First-principles data

Q: What does r²SCAN give for tetragonal Ga₂RuTi₂ (P4/mbm, No. 127)?
A: The permittivity at 633 nm (ε1) is 7.8 and the permittivity at 633 nm (ε2) is 29.

Task: estimate the PBEsol result for an orthorhombic Al₅NP₃As(010) slab (Imm2, No. 44) (5.7 Å slab).
Answer: work function 5.09 eV